TaFeSi$_2$ (space group Immm, #71) / r2SCAN meta-GGA / plasma frequency: 2.20 eV / rms Fermi velocity: 2.61 ×10⁵ m/s / resistivity times mean free path: 28.5 ×10⁻¹⁶ Ω m² / lowest plasma frequency: 1.92 eV / highest plasma frequency: 2.39 eV / resistivity times mean free path along best axis: 24.6 ×10⁻¹⁶ Ω m²
MnRh$_5$Pt$_2$ (space group I4/mmm, #139) / r2SCAN meta-GGA / plasma frequency: 3.88 eV / rms Fermi velocity: 2.60 ×10⁵ m/s / resistivity times mean free path: 9.39 ×10⁻¹⁶ Ω m² / lowest plasma frequency: 3.87 eV / highest plasma frequency: 3.90 eV / resistivity times mean free path along best axis: 9.37 ×10⁻¹⁶ Ω m²
NbCrSi4 (space group C2/m) / r2SCAN meta-GGA / plasma frequency: 3.65 eV / rms Fermi velocity: 4.53 ×10⁵ m/s / resistivity times mean free path: 17.4 ×10⁻¹⁶ Ω m² / lowest plasma frequency: 2.59 eV / highest plasma frequency: 4.59 eV / resistivity times mean free path along best axis: 12.4 ×10⁻¹⁶ Ω m²
Hf$_6$NbRh$_5$ (space group Immm, #71) / r2SCAN meta-GGA / plasma frequency: 3.72 eV / rms Fermi velocity: 3.66 ×10⁵ m/s / resistivity times mean free path: 14.1 ×10⁻¹⁶ Ω m² / lowest plasma frequency: 3.23 eV / highest plasma frequency: 4.37 eV / resistivity times mean free path along best axis: 11.2 ×10⁻¹⁶ Ω m²